DFT results

- Pt2FeZr (No. 139): r²SCAN formation energy relative to the convex hull 73 meV atom⁻¹, atomisation energy per atom 6.22 eV atom⁻¹, DOS at EF 0.46 per eV per atom, bare electronic specific heat coefficient γ 4.36 mJ/(mol K²), crystallographic density Dx 14.07 g/cm3, formation energy per atom including spin-orbit coupling -0.778 eV atom⁻¹
- AlHfC2 (No. 123): PBEsol lowest zone-center optical phonon frequency (negative if imaginary) 161.6 1/cm, directionally averaged linear coefficient of thermal expansion (CTE) at 300 K 9.139 10⁻⁶/K, basal-plane linear expansion coefficient α⊥ at 300 K 8.405 10⁻⁶/K, c-axis coefficient of thermal expansion (CTE) at 300 K 10.61 10⁻⁶/K, mode-averaged Grüneisen parameter at T = 300 K 1.958, constant-pressure heat capacity (Cp) at 300 K 81.52 J/(mol K)
- Zn9IrRh2 (No. 2): r²SCAN formation energy relative to the convex hull 94 meV atom⁻¹, atomisation energy per atom 2.86 eV atom⁻¹, DOS at EF 0.36 per eV per atom, bare electronic specific heat coefficient γ 10.3 mJ/(mol K²), crystallographic density Dx 9.95 g/cm3, formation energy per atom including spin-orbit coupling -0.252 eV atom⁻¹
- CaY (R-3m): r²SCAN formation energy relative to the convex hull 45 meV atom⁻¹, atomisation energy per atom 3.06 eV atom⁻¹, DOS at EF 0.85 per eV per atom, bare electronic specific heat coefficient γ 4.00 mJ/(mol K²), crystallographic density Dx 2.86 g/cm3
- melt-quenched amorphous Ge16Sb16Se68: r2SCAN+rVV10 (remark: a learned potential made the glass) vibrational entropy at 300 K 5.08 k_B per atom, zero-point energy (ZPE) 25.8 meV atom⁻¹
- SnCdP2 chalcopyrite: r2SCAN+rVV10 vibrational entropy S_vib at T = 50 K 20.0 J/(mol K), vibrational entropy S_vib at T = 100 K 48.8 J/(mol K), vibrational entropy S_vib at T = 200 K 96.4 J/(mol K), vibrational entropy S_vib at T = 298 K 130.8 J/(mol K), vibrational entropy S_vib at T = 600 K 196.8 J/(mol K), vibrational entropy S_vib at T = 1000 K 246.8 J/(mol K); vs experiment: standard entropy 150.7 J/(mol K)
- La4As3 (I-43d): r2SCAN, harmonic first phonon band gap edge ratio from r2SCAN (upper/lower, 1 when there is no gap) 1.3, E_ZPE (r2SCAN) 20.2 meV atom⁻¹, S_vib(298 K, r2SCAN) 303.8 J/(mol K)
- AuIr5Cr2 (No. 139): PBEsol+DMFT Sommerfeld constant 77.456 mJ/(mol K²)